Computed values

| Formula | Symmetry | System | Functional | Remark | Result |
|---|---|---|---|---|---|
| CrAl | Fd$\bar{3}$m | - | hybrid DFT (HSE06) | - | calculated band gap 0.00 eV |
| LiIn$_{2}$PuBr$_{6}$ | R$\bar{3}$ | - | r2SCAN+rVV10 | - | site moments (Pu) 4.79 μB |
| Zn$_{3}$TeS$_{2}$ | Cc | nickel on the zinc site (NiZn), crystallographic site 4a located at 0.04, 0.4, 0.03 | r2SCAN with HSE06 band edges | - | zero phonon line (hole capture at charge -1) 1.70 eV; relaxation energy (hole capture at charge -1) 0.20 eV; mean phonon energy (hole capture at charge -1) 24 meV; lower bound on the Huang Rhys factor (hole capture at charge -1) 8.4; classical barrier to nonradiative capture (hole capture at charge -1) 2.81 eV; emission peak if radiative (hole capture at charge -1) 1.50 eV |
| aragonite calcium carbonate | - | - | hybrid DFT (HSE06) | - | calculated least direct gap 6.22 eV |
| ordered In$_{0.25}$Ga$_{0.75}$As | P$\bar{4}$3m | - | a search for surface states (r2SCAN+rVV10) | - | calculated semilocal surface band gap 0.62 eV |
| BaAg$_{2}$O$_{4}$ | I4$_{1}$/a | 600 K | DFT (r2SCAN) | - | lattice thermal conductivity (a) 4.5 W/(m K); lattice thermal conductivity (b) 4.5 W/(m K); lattice thermal conductivity (c) 5.0 W/(m K) |
| Y$_{3}$IrO | Cmcm | - | DFT (r2SCAN) | - | reflectance (450 nm) 36 %; reflectance (550 nm) 44 %; reflectance (633 nm) 44 %; reflectance (650 nm) 44 % |
| La$_{2}$NiRh$_{4}$P$_{3}$ | P$\bar{4}$m2 | - | DFT (r2SCAN) | - | shear modulus 58.9 GPa; Young's modulus 157 GPa; Poisson ratio 0.34; density 8.30 g/cm³; hydrostatic bulk modulus 160 GPa; universal anisotropy index 0.19 |
| La$_{3}$V$_{2}$O$_{7}$ | I4/mmm | - | DFT (r2SCAN) | not the ground state | formation energy -3.25 eV/atom |
| a-La$_{0.5}$Hf$_{0.28}$Nb$_{0.22}$O$_{1.86}$ | - | - | r2SCAN+rVV10 | a learned potential made the glass | mean Born charge (Hf) 4.82 e; mean Born charge (La) 4.26 e; mean Born charge (Nb) 5.52 e; mean Born charge (O) -2.52 e |
| SrTaAsO$_{6}$ | P312 | 300 K | DFT (r2SCAN) | - | lattice thermal conductivity within one 100 nm grain (a) 4.4 W/(m K); lattice thermal conductivity within one 100 nm grain (b) 4.4 W/(m K); lattice thermal conductivity within one 100 nm grain (c) 2.2 W/(m K) |
| Zn$_{3}$BeTe$_{4}$ | I$\bar{4}$2m | tellurium antisite on the zinc site (TeZn), crystallographic site 2a located at 0, 0, 0 | hybrid DFT (HSE06) | - | transition level above valence band (-1/-2) 1.57 eV; transition level below conduction band (-1/-2) 1.22 eV |
| CaIn$_{2}$Se$_{4}$ | I422 | - | DFT (r2SCAN) | - | calculated smallest direct gap 2.226 eV |
| P63/mmc V2AlC(0001) on P63/mmc BN(0001) | - | - | r2SCAN+rVV10 | - | shortest distance across 2.28 Å; interface dipole 1.95 eV |
| (10$\bar{1}$) Ba$_{3}$BiO$_{6}$ surface | P2$_{1}$/c | O termination above O and O | DFT (r2SCAN) | - | outer atoms move out from slab middle (O) -0.62 Å |
| (11$\bar{2}$0) Y$_{2}$SSeH$_{2}$ surface | P$\bar{3}$m1 | t$_{film}$ = 5.6 Å | WC | - | surface ionization energy 4.78 eV |